Simulation summary

compound & symmetry & functional & remark & result \\
\hline
As3 Ge2 P1 Zn2 & C2 & ensemble Monte Carlo (on r²SCAN's valleys corrected by HSE06) & - & fall of the electrons' velocity between the field of its maximum and twice that field 10 %; maximum drift velocity of electrons 0.89 10⁷ cm/s; field at which electrons reach 90% of their maximum velocity 10 kV/cm; electron mobility along the field by Monte Carlo 2000 cm²/(V s); mean energy of electrons at 100 kV/cm 0.297 eV; mean velocity of electrons over their first 50 nm at 100 kV/cm 1.08 10⁷ cm/s \\
double perovskite Sr2ZnMoO6 & I4/m & ensemble Monte Carlo (on r²SCAN's valleys corrected by HSE06) & with imaginary phonons left out, with couplings borrowed from higher states & fall of the electrons' velocity between the field of its maximum and twice that field 6 %; maximum drift velocity of electrons 0.70 10⁷ cm/s; field at which electrons reach 90% of their maximum velocity 1300 kV/cm; electron mobility along the field by Monte Carlo 16 cm²/(V s); mean energy of electrons at 300 kV/cm 0.054 eV; mean velocity of electrons over their first 50 nm at 300 kV/cm 0.34 10⁷ cm/s \\